Calculated properties

| Compound | Symmetry | Method | Remark | Result |
|---|---|---|---|---|
| Mn3Al2Si3O12 garnet | - | revPBE+D3 | D3 may have made this false | conventional cell volume 1573 Å³; number of atoms in the cell 160 |
| HfZr2TiS8 | Pm | PET-MAD-S 1.6+D3(BJ) (machine-learned potential) | - | volume of the conventional unit cell 260.5 Å³; number of formula units Z 1; volume per atom 21.71 Å³ |
| La2MoO6 | No. 121 | PET-OMAD-S (machine-learned potential) | - | cell volume V 303.3 Å³; number of atoms in the cell 18 |
| Mg2CdBi2 | No. 60 | DFT-r2SCAN | - | unit cell volume (Z = 4) 584.0 Å³ |
| SiSb | No. 160 | rVV10 | - | unit cell volume (hexagonal axes, 12 atoms) 349.2 Å³ |
| LaPd2Si2 | No. 15 | DFT-r2SCAN | - | unit cell volume (Z = 4) 385.6 Å³ |
| stannic sulfide | No. 227 | DFT-PBEsol | - | unit cell volume (48 atoms) 1110 Å³; volume per atom 23.13 Å³ |
| Ta2V2C3 | No. 12 | DFT-r2SCAN | - | unit-cell volume (14 atoms) 157.9 Å³ |
| VNi5 | Cmmm | HISS | - | unit-cell volume 126.2 Å³; number of formula units Z 2; volume per atom 10.51 Å³ |
| Sr2MgZn5 | No. 63 | DFT-r2SCAN | - | unit cell volume 735.7 Å³; number of formula units Z 4 |
| Cu6CoO8 | No. 225 | DFT-r2SCAN | - | unit cell volume 726.0 Å³; number of atoms in the cell 60; volume per atom 12.10 Å³ |
| Li2GaAlO4 | No. 20 | DFT-PBE | - | unit-cell volume 357.2 Å³; number of formula units Z 4; volume per atom 11.16 Å³ |